Computed values

r2SCAN predicts that TlCuHfSe3 [Cmcm, #63] has a mean polar LO phonon energy of 18 meV.

r2SCAN gives Ca6SnO8 [Fm-3m, #225] a mean polar LO phonon energy of 70 meV.

r2SCAN+rVV10 and r2SCAN gives GeO [Imm2, #44] a mean polar LO phonon energy of 64 meV.

r2SCAN predicts that niningerite (MgS) has a mean polar LO phonon energy of 50 meV.

r2SCAN+rVV10 and r2SCAN gives Hg3H2As2O8 [C2/c] a mean polar LO phonon energy of 41 meV.

r2SCAN gives brannerite-type MgV2O6 a mean polar LO phonon energy of 80 meV.

r2SCAN predicts that Lu2MgS4 thiospinel has a mean polar LO phonon energy of 40 meV.

r2SCAN+rVV10 and r2SCAN predicts that Ba4SnTe5 [I4, #79] has a mean polar LO phonon energy of 14 meV.

r2SCAN gives YCu2ScO4 [P-3m1, #164] a mean polar LO phonon energy of 58 meV.

r2SCAN+rVV10 and r2SCAN gives Ca3BiP [Pnma, #62] a mean polar LO phonon energy of 22 meV.

r2SCAN+rVV10 and r2SCAN gives Cu2MoSe4 [I-42m, #121] a mean polar LO phonon energy of 28 meV.

r2SCAN gives CaBiVO5 [Pbca, #61] a mean polar LO phonon energy of 57 meV.

r2SCAN gives normal spinel Mg2SnO4 [Fd-3m] a mean polar LO phonon energy of 74 meV.

r2SCAN+rVV10 and r2SCAN predicts that GaSiTe [R-3m, #166] has a mean polar LO phonon energy of 25 meV.

r2SCAN gives LaMgB5O10 [P21/c, #14] a mean polar LO phonon energy of 75 meV.

r2SCAN predicts that TiP2S6 [Fdd2, #43] has a mean polar LO phonon energy of 43 meV.